## triclinic Zr₂ON₂ (space group P1), vacant N site (VN), 1a site at x = 0.49, y = 0.8, z = 0.52, growth conditions giving the lowest defect formation energy
r2SCAN with HSE06 band edges results
remark: further charges may be stable
formation energy with Fermi level at valence band top (charge +3): -3.44 eV
formation energy with Fermi level at valence band top (charge +2): -1.93 eV
formation energy with Fermi level at valence band top (charge +1): 0.10 eV

## tetragonal HgBeS₂ (space group I4̄2d), Tm substitutional on Hg (TmHg), in the growth environment that most promotes this defect
r2SCAN with HSE06 band edges results
remark: further charges may be stable
formation energy with Fermi level at valence band top (charge +1): -0.16 eV
formation energy with Fermi level at valence band top (charge -1): 4.87 eV

## monoclinic calcium metavanadate (CaV₂O₆) (space group C2/m), Cl substitutional on O (Cl_O), most favourable growth environment for this defect, position 4i, (x, y, z) = (0.09, 0, 0.73)
r2SCAN with HSE06 band edges results
formation energy with Fermi level at valence band top (charge +1): -1.74 eV
formation energy with Fermi level at valence band top (charge 0): 0.86 eV

## columbite-type magnesium niobate, Li substitutional on Mg (LiMg), in the growth environment that most promotes this defect
r2SCAN with HSE06 band edges results
formation energy with Fermi level at valence band top (charge -1): 3.10 eV

## calcium-ferrite-type CaCo₂O₄, Ca-on-Co antisite defect (CaCo), 4c position, (x, y, z) = (0.06, 0.25, 0.39), growth chemical potentials minimizing the defect's E_form
r2SCAN with HSE06 band edges results
remark: further charges may be stable
formation energy with Fermi level at valence band top (charge 0): 3.63 eV
formation energy with Fermi level at valence band top (charge -1): 4.05 eV

## Sn2O(CN2) (space group Pccn), Sn vacancy, in equilibrium with the phases into which the crystal would decompose
r2SCAN with HSE06 band edges results
formation energy with Fermi level at valence band top (charge 0): 2.57 eV
formation energy with Fermi level at valence band top (charge -1): 2.59 eV
formation energy with Fermi level at valence band top (charge -2): 2.63 eV

## orthorhombic Ag₃PSe₄ (space group Pmn2₁), Sr substitutional on Ag (SrAg), 2a site at x = 0, y = 0.16, z = 0, growth conditions giving the lowest defect formation energy
r2SCAN with HSE06 band edges results
formation energy with Fermi level at valence band top (charge +1): 0.61 eV
formation energy with Fermi level at valence band top (charge 0): 1.95 eV
formation energy with Fermi level at valence band top (charge -1): 2.91 eV

## monoclinic Ca₂Ti₃O₈ (space group C2/m), vacant Ti site (VTi), Wyckoff position 4h (0, 0.27, 0.5), at the chemical potential limit most favourable to the defect
r2SCAN with HSE06 band edges results
formation energy with Fermi level at valence band top (charge -4): 12.70 eV

## rhombohedral CdZn₄Se₅ (space group R3m), vacant Se site (VSe), 3a site at x = 0, y = 0, z = 0.64, growth conditions giving the lowest defect formation energy
r2SCAN with HSE06 band edges results
formation energy with Fermi level at valence band top (charge +2): -0.38 eV
formation energy with Fermi level at valence band top (charge +1): 0.27 eV
formation energy with Fermi level at valence band top (charge 0): 0.19 eV
formation energy with Fermi level at valence band top (charge -1): 2.34 eV
formation energy with Fermi level at valence band top (charge -2): 4.42 eV

## In3AlSb4 (space group P-43m), interstitial Sb, in the growth that favours it most
r2SCAN+rVV10 with HSE06 band edges results
formation energy with Fermi level at valence band top (charge +3): 2.32 eV
formation energy with Fermi level at valence band top (charge +2): 2.50 eV
formation energy with Fermi level at valence band top (charge +1): 2.28 eV
formation energy with Fermi level at valence band top (charge 0): 2.77 eV
formation energy with Fermi level at valence band top (charge -1): 3.56 eV

## tetragonal Tb₂Ti₂O₅S₂ (space group I4/mmm), S-on-O antisite defect (SO), 2a site at x = 0, y = 0, z = 0, growth conditions giving the lowest defect formation energy
r2SCAN with HSE06 band edges results
formation energy with Fermi level at valence band top (charge +2): 1.80 eV
formation energy with Fermi level at valence band top (charge 0): 1.26 eV

## rhombohedral molybdenum disulphide, F substitutional on S (FS), 3a site at x = 0, y = 0, z = 0.42, growth conditions giving the lowest defect formation energy
r2SCAN+rVV10 with HSE06 band edges results
formation energy with Fermi level at valence band top (charge +1): 0.74 eV
formation energy with Fermi level at valence band top (charge 0): 1.43 eV
formation energy with Fermi level at valence band top (charge -1): 2.77 eV